Simulation summary

compound, space group, case, functional, remark, result
SrBi2TiO6, "R3, #146", at 3 GPa, DFT (r2SCAN), -, direction-averaged hole mass mh (harmonic mean) 2.649 m0
FrAg4Br5, "Immm, #71", -, DFT (PBEsol), doubtful, direction-averaged hole mass mh (harmonic mean) 0.579 m0
MgZnPb2Br8, "C2/m, #12", -, DFT (r2SCAN), -, direction-averaged hole mass mh (harmonic mean) 0.880 m0
RbClF, I4/mmm, -, DFT (PBEsol), doubtful, direction-averaged hole mass mh (harmonic mean) 3.437 m0
RbKBr2F2, "Cmcm, #63", -, r2SCAN+D3(BJ)-ATM, -, direction-averaged hole mass mh (harmonic mean) 1.885 m0; highest zone-center phonon frequency of the computed cell 298.1 cm-1
HfO2, Pa-3, on the lattice of PtO2, WC, -, direction-averaged hole mass mh (harmonic mean) 0.926 m0
BaCdB2O5, "C2, #5", -, r2SCAN+D3(BJ), -, direction-averaged hole mass mh (harmonic mean) 2.513 m0
SrCa2Te3, "P-3m1, #164", -, DFT (PBEsol), -, direction-averaged hole mass mh (harmonic mean) 0.309 m0; modulus of rigidity (Hill average) 23.91 GPa; modulus of elasticity (Hill average) 59.49 GPa; elastic stiffness c11 68.53 GPa; elastic stiffness c12 20.19 GPa
Mg3TeS2, "Cmc21, #36", -, TASK, doubtful, direction-averaged hole mass mh (harmonic mean) 4.693 m0
BaZrV2O8, "P-3m1, #164", -, TASK, doubtful, direction-averaged hole mass mh (harmonic mean) 2.197 m0
SrPb5Te6, "C2/m, #12", -, DFT (r2SCAN), -, direction-averaged hole mass mh (harmonic mean) 0.224 m0
SnSi5C6, "P-4m2, #115", -, GFN1-xTB (tight binding), -, direction-averaged hole mass mh (harmonic mean) 0.804 m0; modulus of rigidity (Hill average) 122.6 GPa; modulus of elasticity (Hill average) 304.8 GPa; elastic stiffness c11 409.9 GPa; elastic stiffness c12 57.61 GPa